DFT results

Calculations on MgMnO2 (space group P21/m) with HSEsol yield a net magnetic moment of 0.00 μB/atom.
Calculations on a (0001) film of MnIr2Al4 (about 13 Å thick (on the ordered crystal's own axes), with Sn for the outermost Al) with HSE06 yield a net magnetic moment of 0.52 μB/atom.
Calculations on BaCo2V2O8 (space group R-3) with r²SCAN+U yield a net magnetic moment of 0.00 μB/atom.
Calculations on Rb2(SH)(SeH) (space group Pm) with HSE06 yield a net magnetic moment of 0.00 μB/atom.
Calculations on Co8MoCr (space group P4/m, no. 83) with r²SCAN+rVV10 (remark: doubtful) yield a net magnetic moment of 1.09 μB/atom.
Calculations on FePt3Sb8 (space group P2/m) with r2SCAN yield a net magnetic moment of 0.00 μB/atom.
Calculations on zinc-blende MnTe with HSE06 yield a net magnetic moment of 2.50 μB/atom.
Calculations on Ce2SrK3S6 (space group C2/m, no. 12) with r²SCAN+rVV10 yield a net magnetic moment of 0.00 μB/atom.